{"formula": "K2BaGeO4", "sg": "I-4", "xc": "WC", "volume of the conventional unit cell (16 atoms) [Å³]": 321.0}
{"formula": "Fe4B", "sg": "P4/mbm", "xc": "r2SCAN", "volume of the conventional unit cell [Å³]": 208.2, "number of formula units Z": 4}
{"formula": "L10 CuNi", "xc": "PBE", "volume of the conventional unit cell [Å³]": 22.72, "number of formula units Z": 1, "volume per atom [Å³]": 11.36}
{"formula": "La3O", "sg": "P63/mcm", "xc": "r2SCAN", "volume of the conventional unit cell (Z = 2) [Å³]": 234.3, "volume per atom [Å³]": 29.29}
{"formula": "CsLaNi4As4", "sg": "C2/m", "xc": "LDA", "volume of the conventional unit cell (Z = 2) [Å³]": 368.5, "volume per atom [Å³]": 18.43}
{"formula": "FePtCo14", "sg": "Amm2", "xc": "PBEsol", "volume of the conventional unit cell [Å³]": 345.4, "number of formula units Z": 2, "volume per atom [Å³]": 10.79}
{"formula": "corundum-type diindium trioxide", "sg": "R-3c", "xc": "PET-OMat-S (machine-learned potential)", "volume of the conventional unit cell (hexagonal axes, Z = 6) [Å³]": 398.4, "volume per atom [Å³]": 13.28}
{"formula": "AcTiO3", "sg": "Pm-3m", "xc": "r2SCAN", "volume of the conventional unit cell (Z = 1) [Å³]": 63.80}
{"formula": "Pt2Ga3", "sg": "P-3m1", "xc": "r2SCAN", "volume of the conventional unit cell [Å³]": 81.80, "number of formula units Z": 1}
{"formula": "fcc neptunium dihydride", "xc": "MACE-MPA-0 (machine-learned potential)", "remark": "not the ground state", "volume of the conventional unit cell (12 atoms) [Å³]": 145.5}
{"formula": "MnVP2O8", "sg": "P21/m", "xc": "PBE+U", "volume of the conventional unit cell (24 atoms) [Å³]": 300.0}
{"formula": "NaLa2TlSe4", "sg": "P2/m", "xc": "PBEsol", "volume of the conventional unit cell (8 atoms) [Å³]": 237.2, "volume per atom [Å³]": 29.64}